PbCd2Ni6Te3O18 (space group P6_3/m) by r2SCAN+U -> enthalpy of formation -1.32 eV/atom
CsSc8Ge2S8 (space group P2/m) by r2SCAN meta-GGA -> enthalpy of formation -1.86 eV/atom
Pd2Se3 (space group C2/m) by r2SCAN meta-GGA -> enthalpy of formation -0.24 eV/atom
Sr2CuZnN (space group P4/mmm) by DFT-LDA -> enthalpy of formation -0.41 eV/atom
KCuSe (space group P6_3/mmc) by r2SCAN meta-GGA -> enthalpy of formation -0.81 eV/atom
Ag3Au2Sn (space group Fddd) by r2SCAN meta-GGA -> enthalpy of formation -0.03 eV/atom
Zn3(PO4)2 (space group R3) by r2SCAN meta-GGA -> enthalpy of formation -2.08 eV/atom [measured: Zn3(PO4)2 (phase not stated): formation enthalpy = -2899.5 kJ/mol (298 K)]
YMgPt4Al2 (space group R-3m) by r2SCAN meta-GGA -> enthalpy of formation -1.09 eV/atom
Rh2SiSe5 (space group Pnnm) by r2SCAN+rVV10 -> enthalpy of formation -0.33 eV/atom
NiTiVS4 (space group Imma) by r2SCAN meta-GGA -> enthalpy of formation -1.18 eV/atom
TaFe6Ga (space group P4/mmm) by DFT (PBEsol) -> enthalpy of formation -0.09 eV/atom
NaLiZnS2 (space group P3m1) by SevenNet-0+D3(BJ) (machine-learned potential) -> enthalpy of formation -1.18 eV/atom